Within r2SCAN+rVV10, PtV5Te12 in #8 is found to have a mean atoms-in-molecules (AIM) basin volume for Pt of 20.1 Å³, a mean atoms-in-molecules (AIM) basin volume for V of 11.5 Å³ and a mean atoms-in-molecules (AIM) basin volume for Te of 33.0 Å³.
Within r2SCAN+U, SrInMoF6 in #163 is found to have an In 5s PDOS per atom integrated over occupied states of 1.9, a mean energy of the filled indium 5s states measured from the valence band edge of -1.50 eV, an In 5p PDOS per atom integrated over occupied states of 0.4, a mean energy of the filled indium 5p states measured from the valence band edge of -4.91 eV, a Mo 4d PDOS per atom integrated over occupied states of 3.9 and a mean energy of the filled molybdenum 4d states measured from the valence band edge of -2.83 eV.
BiAlO3 in #26 was studied in r2SCAN, where its m_h* along a equals 0.61 m_e, its hole mass parallel to the c-axis equals 0.95 m_e and its m_h* (∥ b) equals 0.96 m_e.
Within r2SCAN, Pd8Sn2Ge in #123 is found to have a volume per atom of 16.1 A^3/atom.
LuNpO3 in Pnma was studied in r2SCAN+U, where its Np-projected spin moment magnitude from a calculation with spin-orbit coupling equals 3.23 μ_B.
A (001)-oriented surface of CoGa2Al6 in #71 (18.7 Å thick film) was studied in r2SCAN+rVV10, where its work function φ equals 4.58 eV.
Within r2SCAN+rVV10, Te2Se in #186 is found to have a VB1–VB2 splitting of 0.01 eV.
Within r2SCAN+rVV10 with HSE06 band edges, Fm-3m hafnium oxide (110)/R-3m lithium cobalt oxide (0001) is found to have a hole barrier from HfO2 into LiCoO2 of -0.36 eV and an electron barrier from LiCoO2 into HfO2 of 0.81 eV.
A (100)-oriented surface of Sc4CNO2 in #139 (9.0 Å thick film) was studied in HSE06, where its average DOS within approximately ±0.2 eV of the Fermi level equals 0.141 states/eV per atom.
Within r2SCAN+rVV10, Fm-3m KCl(110) on Pnma CaSnO3(100) is found to have a work of separation of 0.605 J/m^2, a shortest distance across the interface of 2.61 Å and an interface dipole of -0.462 eV.
C6H10GdN3O11P2 in #15 was studied in r2SCAN+rVV10, where its m_e* equals 14.00 m_e.
AuGe12Si16P3 in #1 was studied in r2SCAN, where its pressure coefficient of the band gap dE_g/dP equals 6.6 meV/GPa, its computed ∂E_g/∂(ln V) equals -0.56 eV, its computed logarithmic volume derivative of the minimum direct bandgap equals -2.40 eV and its incompressibility K equals 85.3 GPa.
LiInGe2O6 in #15 was studied in HSE06 with spin-orbit coupling, on the junction's k-mesh, where its computed energy gap E_g of the crystal forming the junction (spin-orbit interaction included) equals 4.43 eV.
TaNiZn in P-62m was studied in r2SCAN, where its electronic density of states at the Fermi level N(E_F) equals 0.45 per eV per atom.
Electrons in SrIn2 in P63/mmc was studied in r2SCAN + spin-orbit coupling (remark: The undoped crystal's own electrons and holes change the coefficient by 10 μV/K or more up to 10²⁰ per cm³ at 300 K, up to 10²¹ at 600 K and up to 10²¹ at 900 K, and the second set's often at heavier doping and lower temperature too. Those values hang on the overlap, and on giving electrons and holes the same relaxation time. r2SCAN can close a real gap. HSE06 gives these bands no gap), where its thermopower at room temperature for a doping level of 1e+18 cm⁻³ equals -21 μV/K, its thermopower at room temperature for a doping level of 1e+19 cm⁻³ equals -21 μV/K, its thermopower at room temperature for a doping level of 1e+20 cm⁻³ equals -24 μV/K and its thermopower at room temperature for a doping level of 1e+21 cm⁻³ equals -35 μV/K.
RbK2GdV2O8 in #164 was studied in r2SCAN, where its paramagnetic Curie–Weiss temperature equals -1.7 K.
Within r2SCAN, KPrTiO4 in #129 is found to have an O 2p PDOS per atom integrated over occupied states of 4.9 and a mean energy of the filled oxygen 2p states measured from the valence band edge of -1.75 eV.
Within r2SCAN, Fe2Ge3 in #116 is found to have a density of 7.82 g/cm³.
Within EAM (force field), Ti4FeNi in P4/mmm is found to have a lowest q = 0 optical phonon frequency ν_opt (minus sign if imaginary) of 122.7 cm⁻¹.
Within r2SCAN with HSE06 band edges, Ti on Nb's site in Sr2DyNbO6 in P21/c (remark: further charges may be stable) is found to have a no-phonon line energy for electron trapping by the defect in charge state 0 of 3.65 eV, a lattice relaxation energy for electron capture by the 0 charge state of 1.21 eV, an average phonon energy ⟨ħω⟩ for electron trapping at a defect of charge 0 of 54 meV, a lower-bound Huang-Rhys factor for capture of an electron by the defect with charge 0 of 22.3, a classical barrier height E_b for radiationless electron capture at defect charge 0 of 1.23 eV and a peak emission energy E_em for electron capture at charge 0 (if radiative) of 2.44 eV.
Within r2SCAN+D3, orthorhombic perovskite NdGaO3 (remark: the highest polar mode's) is found to have a zone-center TO phonon frequency of 609 cm⁻¹.
Within HSE06, Li at the Pd position in Hf3Pd3Zn2 in #193 (1/12 substitution) is found to have an average DOS within approximately ±0.4 eV of the Fermi level of 0.495 states/eV per atom.
Within revM06, KScS2 in #194 is found to have a computed electronic band gap of 4.42 eV.
C4H8Br2CdO4Pb2 in #2 was studied in r2SCAN+rVV10 shifted to the HSE06 gap, where its refractive index (589 nm, 24° from c) equals 1.90, its refractive index at 589 nm in a direction 28° from the a axis equals 1.91 and its refractive index at 589 nm for light polarized at 12° to b equals 1.96.
Within r2SCAN, half-Heusler MnPdSb is found to have an ε_1 at 633 nm of 4.6 and an imaginary part of the relative permittivity at 633 nm of 5.9.
Within r2SCAN, HfRh4Zn3 in #123 is found to have a ħω_p (intraband, unscreened) of 4.57 eV, a minimum principal-axis bare plasma energy ħω_p,min of 4.38 eV, a lowest bulk plasmon energy of 14.09 eV, a solar absorptance at zero transmittance of 45 %, a luminous transmittance of a 10 nm thick film of 22 % and a width of the hyperbolic frequency range of 0.00 eV.
Within r2SCAN with HSE06 band edges, Mn on Zn's site in ZnGa3ON3 in P1 (site 1a at 0.49 0.5 0.5) is found to have a FWHM at room temperature of the luminescence from hole capture by a centre of charge 0 of 0.46 eV.
Within r2SCAN, Sc4As3Se in #65 is found to have a density of 4.91 g/cm³, a decomposition energy (negative if stable) of 1 meV/atom, an energy of cohesion of 5.10 eV per atom and a density of states at the Fermi level of 0.24 per eV per atom.
Within SOGGA, SrHgSi in #194 is found to have a volume per atom of 25.1 A^3/atom.
Within HSE06, the Ir 4f7/2 photoelectron line of Nb3Ir in #223 is found to have a binding energy relative to the Fermi level of 59.98 eV.
Al2Ti3Si2O13 in #149 was studied in r2SCAN, where its computed electronic band gap equals 3.15 eV.
Within GW (G0W0 from r2SCAN), Ca(AsF6)2 in #115 is found to have a computed electronic band gap of 11.14 eV.